Calculated properties

[rev-vdW-DF2] zirconium disulphide (ZrS₂) in R-3m, #166, under 1 GPa: lowest q = 0 optical phonon frequency ν_opt (minus sign if imaginary) = 152.4 cm^-1